* film of CoSi(110) on AcH2(110): r2SCAN+rVV10 work of separation 2.45 J/m², shortest distance across 1.79 Å, contact potential 3.13 eV
* dibismuth triselenide (Bi2Se3) [C2/m], free holes: HSE06 with spin–orbit coupling highest power factor over relaxation time (300 K) 9.1 ×10¹⁰ W/(m K² s), highest power factor over relaxation time (600 K) 25 ×10¹⁰ W/(m K² s), highest power factor over relaxation time (900 K) 39 ×10¹⁰ W/(m K² s)